DFT results

Formula & Space group & System & Functional & Defect emission linewidth (FWHM) at T = 300 K [eV] & Defect electron-phonon coupling strength (Huang-Rhys S) \\
\hline
GaInZnO$_{4}$ & R3m & Ca$_{\mathrm{In}}$ center & the study of a defect (r2SCAN, along one configuration coordinate) & 0.55 & 14.0 \\
wolframite-type TaScO$_{4}$ & - & As$_{\mathrm{O}}$ center & the study of a defect (r2SCAN, along one configuration coordinate) & 0.61 & 16.4 \\